PET-OMat-S (machine-learned potential) gives hcp Fe [P63/mmc] a unit cell volume (2 atoms) of 20.40 Å³ and a volume per atom of 10.20 Å³.

PBE+U predicts that rhombohedral Ca₆Mn₅O₁₅ [R32] has a cell volume (hexagonal axes, Z = 3) of 971.9 Å³.

PBEsol predicts that trigonal Sr₃SnSe [P3m1] has a unit cell volume (5 atoms) of 185.9 Å³.

r2SCAN gives tetragonal ordered Hf₀.₅Ti₀.₅N [I4₁/amd] a unit-cell volume of 170.5 Å³ and a number of atoms in the cell of 16.

PBEsol predicts that orthorhombic MoCo₂B₄ [Immm] has a volume of the conventional unit cell (14 atoms) of 112.8 Å³.

PBEsol predicts that monoclinic Ga₂BNP₂ [Cm] has a volume of the conventional unit cell (12 atoms) of 168.4 Å³.

HSE06 predicts that monoclinic LiAlSiO₄ [Pc] has a unit cell volume (Z = 2) of 162.5 Å³ and a volume per atom of 11.61 Å³.

PET-OMAD-S (machine-learned potential) predicts that WTeCrMoS12 [P4] has a unit cell volume of 409.8 Å³, a number of formula units Z of 1 and a volume per atom of 25.61 Å³.